First-principles data

* Hf4CN3 (R-3m, rhombohedral): PET-MAD-S 1.6 (machine-learned potential) volume of the conventional unit cell (hexagonal axes) 284.7 Å³, number of formula units Z 3
* GaCa2ON (P4/nmm, tetragonal): r2SCAN cell volume V (10 atoms) 149.8 Å³
* Ge2BrCl7 (Pm, monoclinic): rev-vdW-DF2 cell volume V 303.4 Å³, number of formula units Z 1
* Cd4Se3Te (Cm, monoclinic): PET-OMat-S (machine-learned potential) unit cell volume 503.4 Å³, number of formula units Z 2
* TiAl3-type InPd3 (I4/mmm, tetragonal): r2SCAN volume of the conventional unit cell 127.9 Å³, number of atoms in the cell 8, volume per atom 15.99 Å³
* Mo2WTa2O14 (P1, triclinic): r2SCAN+rVV10 unit cell volume (Z = 1) 264.5 Å³, volume per atom 13.92 Å³
* AlGaIn2N4 (Cm, monoclinic): PET-OMat-S (machine-learned potential) cell volume 217.2 Å³, number of atoms in the cell 16
* ordered ZnS0.8Te0.2 (I-4m2, tetragonal): PET-OMat-S (machine-learned potential) unit-cell volume (20 atoms) 438.3 Å³